Calculated properties

| Crystal | Space group | System | Functional | Remark | Result |
|---|---|---|---|---|---|
| NbS8SnWZr | P-1 | - | SevenNet-l3i5 (machine-learned potential) | - | min. optical phonon freq. at Γ (imag. as negative) -92.46 cm⁻¹ |
| Co6MgP4 | P-6m2 | - | r2SCAN | - | EFG tensor eigenvalue V_zz for Mg -0.34 ×10²¹ V/m²; EFG asymmetry parameter η at the Mg site 0.00; magnitude of C_Q(Mg) 1.62 MHz; highest-frequency Mg NQR line 0.485 MHz |
| Ba4BiOP | I4mm | - | PBEsol | - | compression modulus 37 GPa |
| H3RbTe | Pnnm | - | r2SCAN shifted to the HSE06 gap | - | a-axis refractive index at 589 nm 2.77; refractive index at 589 nm for light polarized along b 1.95; refractive index for 589 nm light polarised parallel to the c-axis 1.90 |
| CaGa4 | I4/mmm | (100) face, 6.5 Å thin film | BEEF-vdW | - | D(E) averaged from about 0.2 eV below to about 0.2 eV above E_F 0.579 states/eV per atom |
| Hf(TeO3)2 | R-3 | - | r2SCAN+rVV10 | - | ΔH_f -1.9 eV per atom |
| wurtzite GaN | P63mc | Ca on Ga's site next to Li on Ga's site | r2SCAN | - | metastable (-1/-2) charge transition level above the VBM 0.61 eV |
| HgSSeZn | P3m1 | under biaxial strain of -1.5% in the (10-10) plane | PBEsol | without LO-TO splitting | highest Γ-point phonon frequency 305 cm⁻¹ |
| Ba2Rh3IrGe4 | P-4m2 | - | r2SCAN | - | L* (CIELAB colour) 72; color coordinate a* 4; CIE 1976 b* coordinate 2; chroma in the CIE L*a*b* colour space 5 |
| CuK2MnSe4 | Fddd | - | r2SCAN+rVV10 | - | EFG tensor eigenvalue V_zz for K 0.65 ×10²¹ V/m²; EFG asymmetry parameter η at the K site 0.94; magnitude of C_Q(K) 0.947 MHz; highest-frequency K NQR line 0.539 MHz; EFG tensor eigenvalue V_zz for Cu -0.37 ×10²¹ V/m²; EFG asymmetry parameter η at the Cu site 0.07 |
| CuHf | P4mm | - | r2SCAN | - | DOS at E_F with SOC 0.56 per eV per atom; cohesive energy E_c including the spin-orbit interaction 5.09 eV per atom |
| a-SiC:H (30 at.% Si, 30 at.% C and 40 at.% H, 1.996 g/cm3) | - | - | r2SCAN | a learned potential made the glass | static dielectric constant 6.69 |
| Br2I4Tl2V | C2/m | - | r2SCAN+U+rVV10 | - | formation energy relative to the convex hull 98 meV/atom; theoretical density 6.15 g/cm^3; formation enthalpy with spin-orbit coupling -0.594 eV per atom |
| HfSnS4 | C2/m | - | r2SCAN+D3(BJ) | - | a 13.38 angstrom; cell parameter along the b axis 3.635 angstrom; unit-cell parameter c 6.373 angstrom; theoretical density 5.135 g/cm^3; nearest-neighbor distance averaged over all atoms 2.545 angstrom; conventional unit cell angle β 117.4 degrees |
| β-CdO4U | - | - | r2SCAN | - | calculated energy gap 2.2 eV |
| C2GeSi2Sn | Pmm2 | SL with (m, n) = (2, 2) | PBEsol | - | average volume per atom 15 Å^3/atom |
| trirutile O6Ta2Zn | - | Ta on the Zn site (Ta_Zn), Δμ at the growth limit of lowest defect ΔH_f | r2SCAN with HSE06 band edges | - | formation energy at the VBM for charge state +3 -9.79 eV; formation energy at the VBM for charge state +2 -6.15 eV; formation energy at the VBM for charge state +1 -1.92 eV; formation energy at the VBM for charge state 0 2.23 eV; formation energy at the VBM for charge state -1 6.03 eV |
| Ge0.25Sb0.1Se0.65 glass | - | - | r2SCAN with HSE06's shift | a learned potential made the glass | n at 1550 nm 2.582 |
| stannite-type Cu2SiTe4Zn | - | - | r2SCAN with spin–orbit coupling | The undoped crystal's own electrons and holes change the coefficient by 10 μV/K or more up to 10¹⁹ per cm³ at 600 K and up to 10¹⁹ at 900 K, and the second set's often at heavier doping and lower temperature too. Those values, of which some even have their sign reversed, hang on the gap, and on giving electrons and holes the same relaxation time. r2SCAN usually makes a gap too narrow. HSE06 gives these bands a gap of 0.84 eV | electrical conductivity per relaxation time σ/τ of the undoped material at 300 K 0.0014 ×10¹⁸ per Ω m s; electrical conductivity per relaxation time σ/τ of the undoped material at 600 K 0.13 ×10¹⁸ per Ω m s; electrical conductivity per relaxation time σ/τ of the undoped material at 900 K 0.77 ×10¹⁸ per Ω m s |
| Ge3Ru8SiTi3V | Pm-3m | double counting: fixed, bands: r2scan, kelvin: 600 | r2SCAN+DMFT at 600 K with a fixed double counting, paramagnetic | - | energy gap from paramagnetic DMFT 0.0 eV; largest screened local moment along one axis from paramagnetic DMFT 1.05 μB; highest DMFT-calculated instantaneous local moment along the quantization axis 1.98 μB |
| CrRu6V5 | Cmmm | - | r2SCAN | - | avg. Bader charge (V) 1.13 e; avg. Bader charge (Cr) 0.76 e; avg. Bader charge (Ru) -1.07 e |
| AgAl4InTe8 | C2 | - | Meep, on r2SCAN with the gap of HSE06 | - | wire-grid polarizer extinction ratio at 193 nm 21.4 dB; wire-grid polarizer transmittance at 193 nm 31 % |
| BaCrCuTe3 | P2_1/m | - | r2SCAN | - | ΔH_f -0.9 eV per atom |
| Aurivillius-phase Bi2O9W2 | Pbcn | - | r2SCAN+rVV10 | - | modulus of rigidity 55 GPa; Young's modulus 134 GPa |